DFT results

compound; space group; theory; result
VCu3P2; R-3m; r2SCAN+rVV10; "volume of the unit cell (hexagonal axes) 258.8 Å³; number of formula units Z 3; volume per atom 14.38 Å³"
ZnP2S3; P3; r2SCAN+rVV10; conventional cell volume (24 atoms) 549.4 Å³
MgZn3Se4; P-43m; r²SCAN; "unit-cell volume 188.9 Å³; number of formula units Z 1; volume per atom 23.61 Å³"
NaAcO2; R-3m; HSE06; cell volume V (hexagonal axes, 12 atoms) 210.8 Å³
LiAlSe2 (lithium aluminum diselenide); I-42d; r²SCAN; volume of the conventional unit cell (16 atoms) 370.9 Å³
DyPtBi; F-43m; PET-OMat-S (machine-learned potential); "volume of the conventional unit cell 306.1 Å³; number of atoms in the cell 12"
Np2SnO2; I4/mmm; PBE; volume of the unit cell (Z = 2) 194.0 Å³
Ba3MgNb2O9 (barium magnesium niobium oxide); P-3m1; r²SCAN; "conventional cell volume 205.7 Å³; number of atoms in the cell 15"